Computed values

Q: What does r2SCAN+rVV10 give for OsAlP (Aea2, #41)?
A: The volume is 14 Å³ per atom.

Q: What does r2SCAN+rVV10 give for KCe2Se4 (Imma)?
A: The states at the Fermi level per eV per atom of its element (Ce 5d) is 0.012, the states at the Fermi level per eV per atom of its element (Ce 4f) is 5.28 and the states at the Fermi level per eV per atom of its element (Se 4p) is 0.006.